Cu1 K1 Se3 U1 (Cmcm, #63) by r²SCAN+rVV10 => depth of the opposite-spin VBM below the overall VBM 0.59 eV, width of the fully spin-polarized energy window above the CBM 1.00 eV
CrVO2Br2 (Pmm2) by r²SCAN+U+rVV10 => depth of the opposite-spin VBM below the overall VBM 1.13 eV, width of the fully spin-polarized energy window above the CBM 1.30 eV
Am1 Fr1 Nb2 O7 (Pmc2_1, #26) by r2SCAN => depth of the opposite-spin VBM below the overall VBM 2.00 eV, width of the fully spin-polarized energy window above the CBM 0.51 eV
Co1 Fe5 O24 P6 (R3, #146) by r²SCAN+U => depth of the opposite-spin VBM below the overall VBM 0.01 eV, width of the fully spin-polarized energy window above the CBM 0.30 eV
C13H11CoNO6 (P-1, #2) by r²SCAN+rVV10 => depth of the opposite-spin VBM below the overall VBM 0.52 eV, width of the fully spin-polarized energy window above the CBM 0.27 eV
Br6 Cs2 Mn1 V1 (Fm-3m, #225) by r²SCAN+U+rVV10 => depth of the opposite-spin VBM below the overall VBM 1.09 eV, width of the fully spin-polarized energy window above the CBM 0.85 eV
LiNp2I8 (P-1) by r²SCAN+rVV10 => depth of the opposite-spin VBM below the overall VBM 0.68 eV, width of the fully spin-polarized energy window above the CBM 1.88 eV
CaMnTi(PO4)3 (Cc) by r²SCAN+U => depth of the opposite-spin VBM below the overall VBM 0.92 eV, width of the fully spin-polarized energy window above the CBM 1.09 eV